{"compound": "Zr5SiSb2", "space_group": "I4/mcm", "method": "DFT (r2SCAN)", "average volume of zirconium atoms by Bader partitioning [Å³]": 17.2, "average volume of silicon atoms by Bader partitioning [Å³]": 21.6, "average volume of antimony atoms by Bader partitioning [Å³]": 30.1}
{"compound": "Ta4InC3", "space_group": "P63/mmc", "method": "DFT (r2SCAN)", "average volume of tantalum atoms by Bader partitioning [Å³]": 12.7, "average volume of indium atoms by Bader partitioning [Å³]": 21.9, "average volume of carbon atoms by Bader partitioning [Å³]": 11.3}
{"compound": "Rb2U2O7", "space_group": "P21/c", "method": "DFT (r2SCAN)", "average volume of rubidium atoms by Bader partitioning [Å³]": 25.7, "average volume of uranium atoms by Bader partitioning [Å³]": 14.9, "average volume of oxygen atoms by Bader partitioning [Å³]": 16.4}
{"compound": "CaAu2Zn2Ga", "space_group": "P-3m1", "method": "DFT (r2SCAN)", "average volume of calcium atoms by Bader partitioning [Å³]": 13.9, "average volume of gold atoms by Bader partitioning [Å³]": 26.8, "average volume of zinc atoms by Bader partitioning [Å³]": 15.4, "average volume of gallium atoms by Bader partitioning [Å³]": 16.1}
{"compound": "SrTe3O8", "space_group": "C2/c", "method": "DFT (r2SCAN)", "average volume of strontium atoms by Bader partitioning [Å³]": 16.5, "average volume of tellurium atoms by Bader partitioning [Å³]": 14.4, "average volume of oxygen atoms by Bader partitioning [Å³]": 14.3}
{"compound": "RbTlGeOSe2", "space_group": "C2/m", "method": "r²SCAN+rVV10", "average volume of rubidium atoms by Bader partitioning [Å³]": 28.7, "average volume of thallium atoms by Bader partitioning [Å³]": 31.7, "average volume of germanium atoms by Bader partitioning [Å³]": 12.4, "average volume of oxygen atoms by Bader partitioning [Å³]": 17.3, "average volume of selenium atoms by Bader partitioning [Å³]": 38.0}
{"compound": "Zr5Sb", "space_group": "Cmmm", "method": "DFT (r2SCAN)", "average volume of zirconium atoms by Bader partitioning [Å³]": 20.9, "average volume of antimony atoms by Bader partitioning [Å³]": 31.5}
{"compound": "(NH4)2Cu2P6O18·8H2O", "space_group": "P-1", "method": "r²SCAN+U+rVV10", "average volume of nitrogen atoms by Bader partitioning [Å³]": 15.6, "average volume of hydrogen atoms by Bader partitioning [Å³]": 1.9, "average volume of copper atoms by Bader partitioning [Å³]": 9.0, "average volume of phosphorus atoms by Bader partitioning [Å³]": 2.9, "average volume of oxygen atoms by Bader partitioning [Å³]": 16.5}
{"compound": "Rb2MgBe2Se4", "space_group": "C2/m", "method": "DFT (r2SCAN)", "average volume of rubidium atoms by Bader partitioning [Å³]": 27.4, "average volume of magnesium atoms by Bader partitioning [Å³]": 6.2, "average volume of beryllium atoms by Bader partitioning [Å³]": 2.5, "average volume of selenium atoms by Bader partitioning [Å³]": 37.8}
{"compound": "Cu2PuBr6", "space_group": "P21/c", "method": "r²SCAN+U+rVV10", "average volume of copper atoms by Bader partitioning [Å³]": 15.3, "average volume of plutonium atoms by Bader partitioning [Å³]": 19.2, "average volume of bromine atoms by Bader partitioning [Å³]": 33.8}
{"compound": "Ba4ScNb3O12", "space_group": "Im-3m", "method": "DFT (r2SCAN)", "average volume of barium atoms by Bader partitioning [Å³]": 21.5, "average volume of scandium atoms by Bader partitioning [Å³]": 8.3, "average volume of niobium atoms by Bader partitioning [Å³]": 9.6, "average volume of oxygen atoms by Bader partitioning [Å³]": 12.9}
{"compound": "Sr6ZnIn5", "space_group": "Cmmm", "method": "DFT (r2SCAN)", "average volume of strontium atoms by Bader partitioning [Å³]": 22.0, "average volume of zinc atoms by Bader partitioning [Å³]": 37.2, "average volume of indium atoms by Bader partitioning [Å³]": 44.9}
{"compound": "ordered W0.5Mo0.5O3", "space_group": "P21/c", "method": "DFT (r2SCAN)", "average volume of tungsten atoms by Bader partitioning [Å³]": 8.6, "average volume of molybdenum atoms by Bader partitioning [Å³]": 8.4, "average volume of oxygen atoms by Bader partitioning [Å³]": 14.1}
{"compound": "C20H16Br2CuN8S2", "space_group": "P-1", "method": "r²SCAN+rVV10", "average volume of copper atoms by Bader partitioning [Å³]": 15.4, "average volume of carbon atoms by Bader partitioning [Å³]": 9.6, "average volume of nitrogen atoms by Bader partitioning [Å³]": 12.5, "average volume of hydrogen atoms by Bader partitioning [Å³]": 6.3, "average volume of sulfur atoms by Bader partitioning [Å³]": 24.5, "average volume of bromine atoms by Bader partitioning [Å³]": 38.8}
{"compound": "TiSbTe4", "space_group": "C2/m", "method": "r²SCAN+rVV10", "average volume of titanium atoms by Bader partitioning [Å³]": 11.2, "average volume of antimony atoms by Bader partitioning [Å³]": 23.8, "average volume of tellurium atoms by Bader partitioning [Å³]": 36.4}
{"compound": "Ba5Al2As6", "space_group": "Pbam", "method": "r²SCAN+rVV10", "average volume of barium atoms by Bader partitioning [Å³]": 27.8, "average volume of aluminum atoms by Bader partitioning [Å³]": 10.7, "average volume of arsenic atoms by Bader partitioning [Å³]": 39.7}
{"compound": "SnMoO2", "space_group": "P2/c", "method": "r²SCAN+U+rVV10", "average volume of tin atoms by Bader partitioning [Å³]": 22.9, "average volume of molybdenum atoms by Bader partitioning [Å³]": 12.5, "average volume of oxygen atoms by Bader partitioning [Å³]": 12.3}
{"compound": "Y6RuSe5", "space_group": "C2/m", "method": "DFT (r2SCAN)", "average volume of yttrium atoms by Bader partitioning [Å³]": 16.2, "average volume of ruthenium atoms by Bader partitioning [Å³]": 35.3, "average volume of selenium atoms by Bader partitioning [Å³]": 32.9}
{"compound": "C12H17ClN4O", "space_group": "P-1", "method": "r²SCAN+rVV10", "average volume of carbon atoms by Bader partitioning [Å³]": 7.6, "average volume of hydrogen atoms by Bader partitioning [Å³]": 6.1, "average volume of oxygen atoms by Bader partitioning [Å³]": 17.1, "average volume of nitrogen atoms by Bader partitioning [Å³]": 14.2, "average volume of chlorine atoms by Bader partitioning [Å³]": 30.2}
{"compound": "Pd7Au", "space_group": "Fm-3m", "method": "DFT (r2SCAN)", "average volume of palladium atoms by Bader partitioning [Å³]": 15.1, "average volume of gold atoms by Bader partitioning [Å³]": 16.9}
{"compound": "VMo3", "space_group": "Fm-3m", "method": "DFT (r2SCAN)", "average volume of vanadium atoms by Bader partitioning [Å³]": 10.7, "average volume of molybdenum atoms by Bader partitioning [Å³]": 16.4}
{"compound": "Ta2CTe2", "space_group": "R-3m", "method": "r²SCAN+rVV10", "average volume of tantalum atoms by Bader partitioning [Å³]": 12.9, "average volume of carbon atoms by Bader partitioning [Å³]": 12.5, "average volume of tellurium atoms by Bader partitioning [Å³]": 31.2}
{"compound": "Tl2Ge3Cl8", "space_group": "C2/m", "method": "r²SCAN+rVV10", "average volume of thallium atoms by Bader partitioning [Å³]": 33.0, "average volume of germanium atoms by Bader partitioning [Å³]": 16.7, "average volume of chlorine atoms by Bader partitioning [Å³]": 31.1}
{"compound": "Rh6IrZn", "space_group": "C2/m", "method": "DFT (r2SCAN)", "average volume of rhodium atoms by Bader partitioning [Å³]": 14.0, "average volume of iridium atoms by Bader partitioning [Å³]": 15.2, "average volume of zinc atoms by Bader partitioning [Å³]": 10.4}